Calculated properties

According to DFT-r2SCAN, orthorhombic Pt3S8V2 in Pbam has a unit cell volume of 500.5 Å³ and a number of formula units Z of 2.
At the DFT-r2SCAN level, Ba2PtSn6 in P-3m1 shows a cell volume of 263.2 Å³, a number of atoms in the cell of 9 and a volume per atom of 29.25 Å³.
According to DFT-PBEsol, Fe4Al3Ge in Im-3m has a unit-cell volume (Z = 2) of 182.3 Å³ and a volume per atom of 11.39 Å³.
At the DFT-r2SCAN level, cubic Cl6CsNaRbY in F-43m shows a volume of the conventional unit cell of 1218 Å³ and a number of atoms in the cell of 40.
According to DFT-r2SCAN, Pb3O2(CO3) in Pnma has a cell volume V (Z = 8) of 1175 Å³.
According to DFT-PBEsol, monoclinic HfLu5N6 in C2/m has a unit cell volume (Z = 2) of 304.0 Å³ and a volume per atom of 12.67 Å³.
According to CAM-B3LYP, orthorhombic Li2RbSb in Amm2 has a unit cell volume (Z = 2) of 245.9 Å³.
At the r2SCAN+D4 level, monoclinic AuClCs3I2K in Pm shows a cell volume V of 383.1 Å³ and a number of atoms in the cell of 8.
At the r2SCAN+U level, trigonal Br6CdKNp in P-31c shows a conventional cell volume (18 atoms) of 666.0 Å³ and a volume per atom of 37.00 Å³.
According to DFT-PBEsol, orthorhombic CoSiTa in Pnma has a cell volume (12 atoms) of 155.4 Å³.
At the r2SCAN+D4 level, monoclinic FO3SbTe in P2_1 shows a volume of the unit cell (Z = 2) of 185.4 Å³.
At the DFT-PBE level, zinc-blende AlN shows a cell volume (8 atoms) of 84.96 Å³.
According to r2SCAN+rVV10, Au2Ag5 in C2/m has a conventional cell volume (14 atoms) of 237.9 Å³.
According to DFT-PBE, tetragonal FeSb4U2 in P-4m2 has a cell volume V of 169.7 Å³ and a number of formula units Z of 1.
According to DFT-r2SCAN, hexagonal CdRu3W3 in P-6m2 has a cell volume V (Z = 1) of 108.6 Å³ and a volume per atom of 15.51 Å³.
According to TPSS, hexagonal AsPtY in P6_3mc has a unit cell volume (Z = 2) of 121.2 Å³.
At the PET-MAD-S 1.6 (machine-learned potential) level, trigonal AlGa3In2Sb6 in P3m1 shows a unit-cell volume of 372.4 Å³ and a number of formula units Z of 1.
At the vdW-DF3-opt2 level, monoclinic CuO in C2/c shows a unit-cell volume of 87.44 Å³ and a number of atoms in the cell of 8.
At the DFT (LDA) level, Ca2ZrO4 in I4/mmm shows a cell volume (Z = 2) of 191.9 Å³.
At the DFT-r2SCAN level, double perovskite IrLa2MgO6 shows a volume of the conventional unit cell of 248.8 Å³, a number of formula units Z of 2 and a volume per atom of 12.44 Å³.
At the DFT-PBEsol level, monoclinic InO12Sc7 in Pm shows a conventional cell volume of 207.5 Å³, a number of formula units Z of 1 and a volume per atom of 10.38 Å³.
According to DFT-PBE, rhombohedral GeHf3O8 in R-3 has a cell volume (hexagonal axes) of 398.5 Å³ and a number of formula units Z of 3.
According to DFT-PBEsol, orthorhombic AgS3SnTl in Cmcm has a volume of the conventional unit cell of 540.8 Å³, a number of atoms in the cell of 24 and a volume per atom of 22.53 Å³.
According to DFT-r2SCAN, tetragonal AlIn4Sb5 in I-4m2 has a unit-cell volume of 679.4 Å³ and a number of formula units Z of 2.
According to MACE-MPA-0 (machine-learned potential), tetragonal CuIr4 in I4/m has a unit-cell volume of 139.4 Å³, a number of atoms in the cell of 10 and a volume per atom of 13.94 Å³.
According to DFT-HSE06, orthorhombic Mo2NbRh in Ama2 has a unit cell volume (Z = 4) of 249.5 Å³.
According to DFT-r2SCAN, tetragonal AuI in P4_2/ncm has a unit cell volume of 276.6 Å³, a number of atoms in the cell of 8 and a volume per atom of 34.58 Å³.
According to AM05, hexagonal CuIn in P6_3/mmc has a volume of the unit cell (Z = 2) of 73.36 Å³.
According to rVV10, monoclinic Br4CaCl2Mn in C2 has a cell volume V of 451.8 Å³ and a number of formula units Z of 2.
According to DFT (LDA), GaAl2N3 in P3m1 has a unit cell volume (6 atoms) of 63.14 Å³.
At the revTPSS level, tetragonal AgCrTa2 in P4/mmm shows a unit cell volume of 63.91 Å³ and a number of atoms in the cell of 4.
At the DFT-r2SCAN level, tetragonal Be2Ir3OsRu2 in P4/mmm shows a unit cell volume of 98.24 Å³ and a number of atoms in the cell of 8.